Calculated properties

According to r2SCAN + SOC, trigonal CuNi (P-3m1, no. 164) has a μ_orb of Ni (spins ∥ c) of 0.045 μ_B and an orbital contribution to the Ni magnetic moment with spins oriented along the a axis of 0.049 μ_B.
At the r2SCAN + SOC level, AgGaCr4S8 (F-43m) shows an orbital contribution to the Cr magnetic moment with spins oriented along the a axis of -0.018 μ_B.
At the r2SCAN + SOC level, tetragonal CoMnCaGe2 (I-4m2, no. 119) shows a μ_orb of Co (spins ∥ c) of 0.066 μ_B and an orbital contribution to the Co magnetic moment with spins oriented along the a axis of 0.059 μ_B.
According to r2SCAN + SOC, tetragonal Al2CuIr2CrV2 (P-4m2, no. 115) has a μ_orb of V (spins ∥ c) of -0.002 μ_B.
At the r2SCAN + SOC level, monoclinic VTa2Ca2O8 (C2/c, no. 15) shows a V orbital magnetic moment (spin quantization axis along b) of -0.031 μ_B.
According to r2SCAN + SOC, cubic ZnPtRhFe (F-43m, no. 216) has an orbital contribution to the Fe magnetic moment with spins oriented along the a axis of 0.042 μ_B, an orbital contribution to the Rh magnetic moment with spins oriented along the a axis of 0.017 μ_B and an orbital contribution to the Pt magnetic moment with spins oriented along the a axis of 0.073 μ_B.
According to r2SCAN + SOC, Sc2FeCo2 (Immm) has a μ_orb of Sc (spins ∥ c) of -0.003 μ_B, a μ_orb of Co (spins ∥ c) of 0.054 μ_B, a Sc orbital magnetic moment (spin quantization axis along b) of -0.002 μ_B and a Co orbital magnetic moment (spin quantization axis along b) of 0.050 μ_B.
According to r2SCAN + SOC, tetragonal FeTaZr2 (P4mm, no. 99) has a μ_orb of Ta (spins ∥ c) of -0.019 μ_B, a μ_orb of Fe (spins ∥ c) of 0.038 μ_B and an orbital contribution to the Fe magnetic moment with spins oriented along the a axis of 0.038 μ_B.
According to r2SCAN + SOC, tetragonal Fe2YSi2B (P4/mmm, no. 123) has a μ_orb of B (spins ∥ c) of -0.002 μ_B and an orbital contribution to the B magnetic moment with spins oriented along the a axis of 0.001 μ_B.
At the r2SCAN + SOC level, tetragonal Al4RhCo3 (P4/mmm, no. 123) shows a μ_orb of Rh (spins ∥ c) of 0.003 μ_B and an orbital contribution to the Rh magnetic moment with spins oriented along the a axis of 0.006 μ_B.
According to r2SCAN + SOC, orthorhombic Cu2CoZr3 (Cmmm, no. 65) has a Co orbital magnetic moment (spin quantization axis along b) of 0.055 μ_B, a Cu orbital magnetic moment (spin quantization axis along b) of 0.007 μ_B, an orbital contribution to the Co magnetic moment with spins oriented along the a axis of 0.056 μ_B and an orbital contribution to the Cu magnetic moment with spins oriented along the a axis of 0.007 μ_B.
According to r2SCAN + SOC, hexagonal CrNbSi (P-62m, no. 189) has an orbital contribution to the Nb magnetic moment with spins oriented along the a axis of -0.005 μ_B.
At the r2SCAN + SOC level, orthorhombic CrLi3H2O2 (Cmmm, no. 65) shows a Cr orbital magnetic moment (spin quantization axis along b) of -0.022 μ_B and an orbital contribution to the Cr magnetic moment with spins oriented along the a axis of -0.022 μ_B.
According to r2SCAN + SOC, tetragonal V2Sc2Ge2N (I4/mmm, no. 139) has a V orbital moment for magnetization along [1 −1 0] of -0.020 μ_B and a V orbital moment for magnetization along [110] of -0.020 μ_B.
According to r2SCAN + SOC, Cs2VCl6 (I4/mmm) has an orbital contribution to the V magnetic moment with spins oriented along the a axis of -0.007 μ_B and a μ_orb of V (spins ∥ c) of -0.027 μ_B.
At the r2SCAN + SOC level, monoclinic Ni6CoNb (C2/m, no. 12) shows a Nb orbital magnetic moment (spin quantization axis along b) of -0.004 μ_B and a Co orbital magnetic moment (spin quantization axis along b) of 0.085 μ_B.